{"compound": "Ni₁₅Al₄Si", "space_group": "P4/mmm", "method": "r²SCAN", "elastic stiffness C11 [GPa]": 287, "elastic stiffness C12 [GPa]": 172, "elastic stiffness C13 [GPa]": 169, "elastic stiffness C33 [GPa]": 287, "elastic stiffness C44 [GPa]": 152, "elastic stiffness C66 [GPa]": 152}
{"compound": "Ba₅Sn₃", "space_group": "I4/mcm", "method": "r²SCAN", "elastic stiffness C11 [GPa]": 46.0, "elastic stiffness C12 [GPa]": 14.2, "elastic stiffness C13 [GPa]": 14.8, "elastic stiffness C33 [GPa]": 28.9, "elastic stiffness C44 [GPa]": 15.3, "elastic stiffness C66 [GPa]": 19.2}
{"compound": "CuPt-ordered GaAs₀.₅P₀.₅", "space_group": "R3m", "method": "r²SCAN", "elastic stiffness C11 [GPa]": 158, "elastic stiffness C12 [GPa]": 45.0, "elastic stiffness C13 [GPa]": 35.4, "elastic stiffness C33 [GPa]": 169, "elastic stiffness C44 [GPa]": 46.5, "elastic stiffness C14 [GPa]": -13.7}
{"compound": "SrLa₃Ru", "space_group": "Cmmm", "method": "r²SCAN", "elastic stiffness C44 [GPa]": 14.0, "elastic stiffness C55 [GPa]": 15.1, "elastic stiffness C66 [GPa]": 11.3}
{"compound": "Mg4Pt7Ga6", "space_group": "Im-3m", "method": "r²SCAN", "elastic stiffness C11 [GPa]": 216, "elastic stiffness C12 [GPa]": 106, "elastic stiffness C44 [GPa]": 45.3}
{"compound": "La₂IrS₅", "space_group": "Pbam", "method": "r²SCAN", "elastic stiffness C44 [GPa]": 40.8, "elastic stiffness C55 [GPa]": 47.0, "elastic stiffness C66 [GPa]": 25.4}
{"compound": "La₆ZnSn₂", "space_group": "P-62m", "method": "r²SCAN", "elastic stiffness C11 [GPa]": 70.1, "elastic stiffness C12 [GPa]": 26.1, "elastic stiffness C13 [GPa]": 34.5, "elastic stiffness C33 [GPa]": 76.7, "elastic stiffness C44 [GPa]": 26.2}
{"compound": "CuSnOS", "space_group": "P4/nmm", "method": "r2SCAN+rVV10", "remark": "elastically unstable", "elastic stiffness C11 [GPa]": 95.2, "elastic stiffness C12 [GPa]": 81.0, "elastic stiffness C13 [GPa]": 6.0, "elastic stiffness C33 [GPa]": 26.0, "elastic stiffness C44 [GPa]": -4.9, "elastic stiffness C66 [GPa]": 46.3}
{"compound": "Mg₃RhIn", "space_group": "Cmcm", "method": "r²SCAN", "elastic stiffness C11 [GPa]": 115, "elastic stiffness C12 [GPa]": 38.4, "elastic stiffness C13 [GPa]": 60.4, "elastic stiffness C22 [GPa]": 120, "elastic stiffness C23 [GPa]": 59.5, "elastic stiffness C33 [GPa]": 80.5}
{"compound": "Co₃Al₂B₂", "space_group": "Cmmm", "method": "r²SCAN", "elastic stiffness C11 [GPa]": 357, "elastic stiffness C12 [GPa]": 157, "elastic stiffness C13 [GPa]": 141, "elastic stiffness C22 [GPa]": 335, "elastic stiffness C23 [GPa]": 117, "elastic stiffness C33 [GPa]": 336}
{"compound": "Hf₂TiNi₂Pd₂As₄", "space_group": "Pm", "method": "r²SCAN", "elastic stiffness C44 [GPa]": 70.7, "elastic stiffness C55 [GPa]": 62.5, "elastic stiffness C66 [GPa]": 74.2, "elastic stiffness C15 [GPa]": -2.4, "elastic stiffness C25 [GPa]": 2.4, "elastic stiffness C35 [GPa]": -9.1}
{"compound": "Y₂GeRuO₈", "space_group": "C2", "method": "r²SCAN", "remark": "elastically unstable", "elastic stiffness C11 [GPa]": 302, "elastic stiffness C12 [GPa]": 90.7, "elastic stiffness C13 [GPa]": 110, "elastic stiffness C22 [GPa]": 233, "elastic stiffness C23 [GPa]": 117, "elastic stiffness C33 [GPa]": 285}
{"compound": "La₂AgGaS₅", "space_group": "Cmc2₁", "method": "r²SCAN", "elastic stiffness C11 [GPa]": 145, "elastic stiffness C12 [GPa]": 47.5, "elastic stiffness C13 [GPa]": 49.7, "elastic stiffness C22 [GPa]": 77.7, "elastic stiffness C23 [GPa]": 47.9, "elastic stiffness C33 [GPa]": 106}
{"compound": "MgTi₂MnRh₂Al₂", "space_group": "P-4m2", "method": "r²SCAN", "elastic stiffness C11 [GPa]": 261, "elastic stiffness C12 [GPa]": 45.1, "elastic stiffness C13 [GPa]": 120, "elastic stiffness C33 [GPa]": 190, "elastic stiffness C44 [GPa]": 105, "elastic stiffness C66 [GPa]": 27.1}
{"compound": "Li₅Pt₂H₉", "space_group": "I4/mcm", "method": "r²SCAN", "elastic stiffness C11 [GPa]": 57.5, "elastic stiffness C12 [GPa]": 52.6, "elastic stiffness C13 [GPa]": 11.5, "elastic stiffness C33 [GPa]": 92.7, "elastic stiffness C44 [GPa]": 28.4, "elastic stiffness C66 [GPa]": 32.3}
{"compound": "Ca₃Cu₂O₅", "space_group": "Immm", "method": "r²SCAN", "elastic stiffness C11 [GPa]": 195, "elastic stiffness C12 [GPa]": 37.0, "elastic stiffness C13 [GPa]": 43.6, "elastic stiffness C22 [GPa]": 298, "elastic stiffness C23 [GPa]": 137, "elastic stiffness C33 [GPa]": 293}